First-principles data

DFT (PBEsol) gives InSc₃O₆ (R-3) a unit cell volume (hexagonal axes, 60 atoms) of 713.5 Å³. DFT (PBEsol) predicts that MgZrPdZn (F-43m) has a unit cell volume of 271.1 Å³ and a number of formula units Z of 4. HSE06 hybrid DFT predicts that Sc₂(CO₃)₃ (R-3c) has a unit cell volume (hexagonal axes, 84 atoms) of 1146 Å³. MACE-MPA-0 (machine-learned potential) gives Sn₃Si (R3m) a unit cell volume (hexagonal axes) of 373.0 Å³ and a number of formula units Z of 3. PET-MAD-S 1.6 (machine-learned potential) predicts that KInBr₂ (P-3m1) has a unit cell volume of 145.2 Å³ and a number of atoms in the cell of 4. GAM gives In4Ga3P3As4 (R3m) a unit cell volume (hexagonal axes) of 1106 Å³ and a number of formula units Z of 3. r2SCAN+D3(BJ)-ATM predicts that antifluorite Mg₂Ge has a unit cell volume of 254.5 Å³ and a number of atoms in the cell of 12. BEEF-vdW gives spinel CdAl₂O₄ a unit cell volume (Z = 8) of 612.9 Å³ and a volume per atom of 10.94 Å³. optB86b-vdW predicts that SrPbSIF (P4/nmm) has a unit cell volume of 282.3 Å³, a number of atoms in the cell of 10 and a volume per atom of 28.23 Å³. r2SCAN meta-GGA gives Y₆MoO₁₂ (R-3) a unit cell volume (hexagonal axes) of 767.8 Å³ and a number of formula units Z of 3. r2SCAN meta-GGA predicts that D022 TaAl₃ has a unit cell volume (Z = 2) of 125.0 Å³ and a volume per atom of 15.62 Å³. DFT (PBE) predicts that MgAgZn₂ (Fm-3m) has a unit cell volume of 262.4 Å³ and a number of atoms in the cell of 16. r2SCAN+U gives MnInO3 (P63cm) a unit cell volume of 347.4 Å³ and a number of atoms in the cell of 30. PET-MAD-S 1.6 (machine-learned potential) predicts that Ru₂Al₃ (I4/mmm) has a unit cell volume of 135.7 Å³ and a number of atoms in the cell of 10. PET-OMat-S (machine-learned potential) predicts that YFe₂Ge₂ (I4/mmm) (remark: doubtful: it relaxed to a cell whose proportions differ from the given one's by over 8%) has a unit cell volume of 161.6 Å³ and a number of atoms in the cell of 10. DFT (PBE) gives Cs2CuAlBr6 (P4/mmm) a unit cell volume (10 atoms) of 319.8 Å³. r2SCAN+rVV10 predicts that C24H22O12P4Rb2 (P-1) has a unit cell volume of 652.2 Å³ and a number of atoms in the cell of 64. DFT (PBEsol) predicts that ordered Sn₀.₁₂₅Si₀.₈₇₅ (Cmm2) has a unit cell volume (16 atoms) of 365.1 Å³. r2SCAN+rVV10+SOC gives In₂Ga₄Te₃SSe₂ (Cm) a unit cell volume (24 atoms) of 699.3 Å³ and a volume per atom of 29.14 Å³. r2SCAN+rVV10 gives CuCd₂AlTe₄ (I-4) a unit cell volume of 488.5 Å³ and a number of atoms in the cell of 16. r2SCAN meta-GGA gives AuSnSb (P-43m) a unit cell volume of 311.5 Å³ and a number of formula units Z of 4. SCAN gives YAl3O6 (R3) a unit cell volume (hexagonal axes) of 286.1 Å³ and a number of atoms in the cell of 30. r2SCAN+rVV10 gives LuS₂ (P4/nmm) a unit cell volume (Z = 2) of 111.5 Å³. r2SCAN+rVV10 predicts that Ca₃₅NbN₁₂Te₁₈ (P1) has a unit cell volume (Z = 1) of 1606 Å³.